Calculated properties

TaWSe4 (Pm) by r2SCAN+rVV10 → net moment 0.00 μB per atom
Pr3SbO7 (Cmcm) by r2SCAN meta-GGA → electron mass (along a) 0.48 m_e, electron mass (along b) 0.61 m_e, electron mass (along c) 0.64 m_e
EuP5O14 (P21/c) by r2SCAN meta-GGA → hole mass (at 16° from a) 28 m_e, hole mass (at 16° from the normal to the ab plane) 33 m_e, hole mass (along b) 43 m_e
Sr7Ga16CrTe16Se16 (P2) by HSEsol → energy of formation -0.96 eV per atom
FeCuSb2O6 (R3) by PET-OMat-S (machine-learned potential) → elastic constant C44 30.15 GPa, Poisson's ratio (Hill average) 0.223, longitudinal speed of sound in a polycrystal 4.572 km/s, transverse speed of sound in a polycrystal 2.731 km/s, elastic Debye temperature 372.8 K
Ge2SiO6 (C2/c), Al on the Si site, at the allowed chemical potentials that minimize its formation energy by r2SCAN with HSE06 band edges (remark: further charges may be stable) → formation energy with Fermi level at valence band top (charge 0) 1.80 eV, formation energy with Fermi level at valence band top (charge -1) 4.17 eV
Ti4CuO2 (Cmcm) by r2SCAN meta-GGA → elongation of the equilibrium shape 1.05, flatness of the equilibrium shape 1.036, share of the equilibrium shape on its main form of face 31 %, mean surface energy of the equilibrium shape 1.87 J/m², formation energy of a 5 nm particle -1.482 eV per atom, sphericity of the equilibrium shape 0.94
Pm-3m SrTl(100) on Fm-3m SrO(100) by r2SCAN+rVV10 → shortest distance across 2.38 Å, interface dipole 1.96 eV
Cs3PrY2Se6 (C2/m) by r2SCAN+rVV10 → nearest neighbours (Y–Se) 2.89 Å, nearest neighbours (Pr–Se) 2.98 Å, nearest neighbours (Cs–Se) 3.53 Å
HfMnPd6 (P4/mmm) by PET-OMat-S (machine-learned potential) → lowest optical phonon at the zone centre (negative if imaginary) 97.52 cm⁻¹
Pb2Lu2O5 (P4/mmm), on the lattice of Ba2Lu2O5 by r2SCAN meta-GGA → hole mass (harmonic mean over directions) 0.787 m_e, elastic constant C11 80.59 GPa, elastic constant C12 171.3 GPa, elastic constant C13 51.96 GPa, elastic constant C33 115.6 GPa
KTlLa4O4Te3 (I4mm) by r2SCAN meta-GGA → energy of formation -2.69 eV per atom
C5H4CoNO3P (P21/c) by r2SCAN+rVV10 → mean Bader basin volume (N) 13.4 Å³, mean Bader basin volume (H) 5.8 Å³, mean Bader basin volume (Co) 11.7 Å³, mean Bader basin volume (C) 10.5 Å³, mean Bader basin volume (P) 3.3 Å³, mean Bader basin volume (O) 17.3 Å³
Ag2CuGaF6 (P21/c) by HSE06 hybrid DFT → calculated least direct gap 0.74 eV
CuSnSbSe3 (P21/m), negative charge carriers (e⁻) by r2SCAN + spin-orbit coupling (remark: The undoped crystal's own electrons and holes change the coefficient by 10 μV/K or more up to 10¹⁹ per cm³ at 600 K and up to 10²⁰ at 900 K, and the second set's often at heavier doping and lower temperature too. Those values hang on the gap, and on giving electrons and holes the same relaxation time. r2SCAN usually makes a gap too narrow. HSE06 gives these bands a gap of 0.66 eV) → Seebeck coefficient at 900 K (doping 1e+18 per cm³) -30 μV/K, Seebeck coefficient at 900 K (doping 1e+19 per cm³) -129 μV/K, Seebeck coefficient at 900 K (doping 1e+20 per cm³) -281 μV/K, Seebeck coefficient at 900 K (doping 1e+21 per cm³) -123 μV/K
MgZn2CrN4 (Pmn21) by r2SCAN meta-GGA → rms displacement along one axis at 0 K (Mg) 0.052 Å, rms displacement along one axis at 0 K (Zn) 0.042 Å, rms displacement along one axis at 0 K (Cr) 0.034 Å, rms displacement along one axis at 0 K (N) 0.053 Å
Fe2Co5Ir (I4/mmm) by r2SCAN meta-GGA → mean Bader charge (Fe) 0.29 e, mean Bader charge (Co) 0.06 e, mean Bader charge (Ir) -0.90 e
tellurium dioxide (TeO2) (C2/c), shear strain of +1.5% between the [100] and [010] directions by HSE06+D3 → mean distance to the nearest neighbour 1.905 Å, shortest distance from O to its first shell of neighbours 1.904 Å, longest distance from O to its first shell of neighbours 2.076 Å
C4H10N2O2 (Pnma) by r2SCAN+D3(BJ) → hole mass (harmonic mean over directions) 3.164 m_e
KBaGaF6 (P312) by r2SCAN meta-GGA → distance to the next valence band 0.00 eV
Sc3Zn3N (Fd-3m) by linear response in r2SCAN → electron-phonon coupling λ 0.27
Sr2Mg2Pd (C2/c) by r2SCAN meta-GGA → electrons per atom (filled shells, Pd 4d) 9.7, band centre from the Fermi level (filled shells, Pd 4d) -2.89 eV
Mg4CdTe5 (P3m1), Si on Te's site by r2SCAN+rVV10, against HSE06's band edges → defect's donor level, below the conduction-band bottom 1.84 eV, defect's acceptor level, above the valence-band top 1.04 eV, defect's deepest level, from the nearer band edge 1.04 eV
LaCo2AsN (112) (Cmcm) by r2SCAN meta-GGA → surface energy 0.95 J/m²
C2H5N11O2 (P-1), under 1.5 GPa by HSE06+D3 → calculated band gap 3.20 eV
Tl2CrNp2S6 (C2/m) by r2SCAN+rVV10 → field gradient Vzz (Tl) -8.77 ×10²¹ V/m², field gradient Vzz (Cr) -1.01 ×10²¹ V/m², quadrupole coupling size (Cr) 3.66 MHz, highest NQR line (Cr) 1.83 MHz
C10H10F6N2O4 (P21/c) by r2SCAN+rVV10 → energy above hull 212 meV/atom, cohesive energy 4.76 eV/atom, density 1.74 g/cm³
CuNiO2 (C2/m), +1% biaxial strain in the (001) plane, other dimensions held by r2SCAN meta-GGA (remark: doubtful) → mean distance to the nearest neighbour 1.995 Å, shortest distance from Cu to its first shell of neighbours 1.975 Å, longest distance from Cu to its first shell of neighbours 1.975 Å
Al0.75Ga0.25N/Al0.25Ga0.75N on AlN(0001) by HSE06 + spin-orbit coupling → electron barrier from the first layer into the second -0.668 eV, calculated first layer's gap 5.042 eV, calculated second layer's gap 3.856 eV
Sr2AuAs (Amm2) by r2SCAN+rVV10 → states at Fermi level with spin-orbit coupling 0.09 per eV per atom
Zn2SnPbAs2Sb2 (C2) by DFT-LDA → volume 28.0 Å³ per atom
Y211 (BaY2CuO5) (Pnma) by r2SCAN meta-GGA → calculated least direct gap 1.61 eV